Calculated properties

At the r2SCAN+U+rVV10 level, Rb2MnFeBr6 [C2/m] shows a net spin moment of 0.10 Bohr magnetons per atom. At the r2SCAN with HSE06 band edges level, Cl at the O position in BaSr2O3 [Immm, no. 71] (site 4j at 0.5 0 0.18) (remark: further charges may be stable) shows a (+1/0) defect level above the top of the valence band of 3.92 eV and a donor ionization energy (+1/0) of 0.01 eV. At the r²SCAN level, Nb3Ru5 [Cmmm] shows a wavelength at the reflectance minimum of 670 nm and a reflectance at the dip of 59 %. According to DD-r2SCANH with spin-orbit coupling, TiSn3O8 [Immm, no. 71] has a calculated E_gap of 4.63 eV. At the HSEsol level, LiBiSe2 [P41212, no. 92] shows a calculated E_gap of 0.84 eV. According to r²SCAN, FeRu [R-3m, no. 166] has a mean atomic volume of 13.0 Å³ per atom. According to MACE-MPA-0 (machine-learned potential), Zr2Te3Se [Cm, no. 8] has a formation energy from the elements of -0.94 eV/atom. According to r²SCAN, ErMoO4Cl [C2/m, no. 12] (at 300 K) has a third-order anharmonic force in classically sampled thermal configurations as a percent of the harmonic force of 14, a % of heat-carrying phonon scattering from 4ph processes of 20 and a percent of lattice heat conduction due to interband phonon tunneling of 20.